Calculated properties

r2SCAN+rVV10 run on zinc-blende ZnTe(100)/cubic AgSbF6(100) junction finished: work of interfacial separation = 0.66 J m-2, shortest interfacial contact distance = 2.05 angstrom, interface dipole = -0.57 eV
r2SCAN+rVV10 run on tetragonal BaCu2O2(001)/tetragonal LaCuOSe(102) junction finished: work of interfacial separation = 1.17 J m-2, shortest interfacial contact distance = 1.89 angstrom, interface dipole = -1.88 eV
r2SCAN+rVV10 run on tetragonal GeO2(110)/cubic ZnSe(110) junction finished: work of interfacial separation = 0.283 J m-2, shortest interfacial contact distance = 2.19 angstrom, interface dipole = -0.266 eV
r2SCAN+rVV10 run on cubic SrSe(100)/cubic ZnSe(110) junction finished: work of interfacial separation = 0.323 J m-2, shortest interfacial contact distance = 2.51 angstrom, interface dipole = -1.28 eV
r2SCAN+rVV10 run on orthorhombic BaPdS2(110)/zinc-blende AlSb(110) junction finished: work of interfacial separation = 0.61 J m-2, shortest interfacial contact distance = 2.35 angstrom, interface dipole = -2.03 eV
r2SCAN+rVV10 run on antifluorite Li2O(111)/cubic SrMnO3(111) junction finished: work of interfacial separation = 0.632 J m-2, shortest interfacial contact distance = 1.95 angstrom, interface dipole = -0.228 eV
r2SCAN+rVV10 run on cubic CaO(100)/orthorhombic antiperovskite Sr3SiO(001) junction finished: work of interfacial separation = 0.482 J m-2, shortest interfacial contact distance = 2.54 angstrom, interface dipole = -0.679 eV
r2SCAN+rVV10 run on cubic SrTiO3(100)/cubic GaSb(100) junction finished: work of interfacial separation = 0.771 J m-2, shortest interfacial contact distance = 2.02 angstrom, interface dipole = -0.593 eV
r2SCAN+rVV10 run on bilayer La2GeI2 (space group 166) finished: interlayer separation energy = 0.204 J m-2, shear-mode force constant per unit area = 9.1 GPa/nm, gap between the layers' outermost nuclei = 3.361 angstrom
r2SCAN+rVV10 run on fluorite CaF2(111)/rhombohedral YOF(0001) junction finished: work of interfacial separation = 1.23 J m-2, shortest interfacial contact distance = 2.31 angstrom, interface dipole = -0.53 eV
r2SCAN+rVV10 run on hexagonal Zr(0001)/orthorhombic AlGaN2(100) [wurtzite (11-20)] junction, coincidence cell 4 (remark: this method failed a lab check: work of separation) finished: work of interfacial separation = 3.33 J m-2
r2SCAN+rVV10 run on I-43d Bi4Si3O12(110) on F-43m SiC(110) finished: work of interfacial separation = 1.84 J m-2, shortest interfacial contact distance = 1.67 angstrom, interface dipole = -1.66 eV
r2SCAN+rVV10 run on cubic SrSe(100)/cubic CaTe(100) junction finished: work of interfacial separation = 0.960 J m-2, shortest interfacial contact distance = 3.03 angstrom, interface dipole = -0.887 eV
r2SCAN+rVV10 run on orthorhombic PtSi(011)/bcc Mo(110) junction finished: work of interfacial separation = 3.68 J m-2, shortest interfacial contact distance = 2.40 angstrom, contact potential across the interface = 0.35 eV
r2SCAN+rVV10 run on cubic NdSe(100)/tetragonal Hf5Te4(110) junction finished: work of interfacial separation = 0.88 J m-2, shortest interfacial contact distance = 3.01 angstrom, contact potential across the interface = -1.02 eV
r2SCAN+rVV10 run on rocksaline MgMoN2(0001)/hexagonal ZnO(11-20) junction finished: work of interfacial separation = 2.08 J m-2, shortest interfacial contact distance = 1.93 angstrom
r2SCAN+rVV10 run on P63/mmc Sr(0001) on I4/mcm Nb5Si3(100) finished: work of interfacial separation = 2.01 J m-2, shortest interfacial contact distance = 3.04 angstrom, contact potential across the interface = -1.49 eV
r2SCAN+rVV10 run on P63/mmc NbSe2(0001) on Fm-3m HfO2(111), fit 2 (remark: this method failed a lab check: work of separation) finished: work of interfacial separation = 0.333 J m-2
r2SCAN+rVV10 run on cubic Xe(100)/cubic ScN(100) junction finished: work of interfacial separation = 0.202 J m-2, shortest interfacial contact distance = 3.43 angstrom, interface dipole = -0.512 eV
r2SCAN+rVV10 run on cubic ScPtSb(110)/CsCl-type TlCl(110) junction, coincidence cell 2 finished: work of interfacial separation = 1.03 J m-2, shortest interfacial contact distance = 2.49 angstrom, interface dipole = 0.464 eV
r2SCAN+rVV10 run on bcc Na(100)/hexagonal NbB2(10-11) junction finished: work of interfacial separation = 1.16 J m-2, shortest interfacial contact distance = 2.58 angstrom, contact potential across the interface = -1.76 eV
r2SCAN+rVV10 run on hexagonal Ti2AlC(0001)/cubic RbCl(110) junction (remark: this method failed a lab check: work of separation) finished: work of interfacial separation = 0.86 J m-2
r2SCAN+rVV10 run on Au(111) on top of YAlO3(001) (remark: this method failed a lab check: a work of adhesion's change between two substrates) finished: work of separation (WoS) = 0.870 J m-2, work of adhesion (capped at twice the metal surface energy) = 0.871 J m-2, Young–Dupré contact angle = 107 degrees
r2SCAN+rVV10 run on cubic BAs(110)/cubic SiGe(110) junction finished: work of interfacial separation = 2.00 J m-2, shortest interfacial contact distance = 2.02 angstrom, interface dipole = 0.60 eV
r2SCAN+rVV10 run on P63/mmc Ho(10-10) on Pnma PdGe(101), fit 3 finished: work of interfacial separation = 3.38 J m-2, shortest interfacial contact distance = 2.86 angstrom, contact potential across the interface = -1.22 eV
r2SCAN+rVV10 run on rhombohedral PdCoO2(01-12)/orthorhombic AgCu2PS4(110) junction (remark: this method failed a lab check: work of separation) finished: work of interfacial separation = 0.61 J m-2
r2SCAN+rVV10 run on Rh(111) on LaOBr(001) (matlockite structure) (remark: this method failed a lab check: a work of adhesion's change between two substrates) finished: work of separation (WoS) = 0.59 J m-2, work of adhesion (capped at twice the metal surface energy) = 0.59 J m-2, Young–Dupré contact angle = 141 degrees
r2SCAN+rVV10 run on Cu(001) on top of LiGaO2(010) (remark: this method failed a lab check: a work of adhesion's change between two substrates) finished: work of separation (WoS) = 1.35 J m-2, work of adhesion (capped at twice the metal surface energy) = 1.35 J m-2, Young–Dupré contact angle = 109 degrees
r2SCAN+rVV10 run on cubic NaCl(100)/trigonal MgO2H2(0001) junction finished: work of interfacial separation = 0.28 J m-2, shortest interfacial contact distance = 2.33 angstrom, interface dipole = 0.52 eV
r2SCAN+rVV10 run on Pnma Nb2C(100) on P6/mmm ZrB2(10-11) finished: work of interfacial separation = 3.09 J m-2, shortest interfacial contact distance = 2.20 angstrom, contact potential across the interface = -0.65 eV
r2SCAN+rVV10 run on cubic KCl(100)/cubic BeS(100) junction finished: work of interfacial separation = 0.537 J m-2, shortest interfacial contact distance = 2.01 angstrom, interface dipole = -0.553 eV
r2SCAN+rVV10 run on cubic KBr(110)/cubic IrP3(110) junction finished: work of interfacial separation = 0.729 J m-2, shortest interfacial contact distance = 2.54 angstrom, interface dipole = -1.62 eV